r²SCAN + spin-orbit coupling gives free holes in orthorhombic B7WY3 in Cmcm, orthorhombic (remark: The undoped crystal's own electrons and holes change the coefficient by 10 μV/K or more up to 10²¹ per cm³ at 300 K, up to 10²¹ at 600 K and up to 10²¹ at 900 K, and the second set's often at heavier doping and lower temperature too. Those values, of which some even have their sign reversed, hang on the overlap, and on giving electrons and holes the same relaxation time. r2SCAN can close a real gap. HSE06 gives these bands no gap) a Seebeck coefficient at 600 K (doping 1e+18 per cm³) of -7 μV/K, a Seebeck coefficient at 600 K (doping 1e+19 per cm³) of -6 μV/K, a Seebeck coefficient at 600 K (doping 1e+20 per cm³) of -1 μV/K and a Seebeck coefficient at 600 K (doping 1e+21 per cm³) of 39 μV/K.